formula & space group & system & experiment & functional & result \\
\hline
Ru(0001) on top of CoSi$_2$(111) & - & - & - & r2SCAN+rVV10 & interfacial spacing d 1.89 Å \\
Pd$_2$NiAu(110) slab & P4/mmm & 7.9-Å-thick slab & - & DFT (r2SCAN) & average nearest-neighbor distance ⟨d$_{NN}$⟩ 2.592 Å; z$_{max}$ − z$_{min}$ of the slab's atomic positions 6.150 Å; minimum atomic pair distance r$_{min}$ 2.478 Å \\
L12 CrPt3 & Pm-3m & -3% biaxial strain in the (110) plane & unstrained CrPt3 (Pm-3m): ordered moment 2.22 μB (for Cr, 300 K, ordered alloy) & WC & density of states N(E) averaged over approximately E$_F$ ± 0.2 eV 1.063 states/eV per atom; mean carrier speed at the Fermi energy 3.378 10⁵ m/s; spin polarization around the Fermi energy 58.25 %; largest single-site spin moment (m$_{max}$) 2.590 μB \\
Sr$_3$Mg$_4$In$_4$ & Immm & - & - & DFT (r2SCAN) & ⟨V$_{Bader}$⟩(Sr) 22.2 Å^3; ⟨V$_{Bader}$⟩(Mg) 11.0 Å^3; ⟨V$_{Bader}$⟩(In) 52.9 Å^3 \\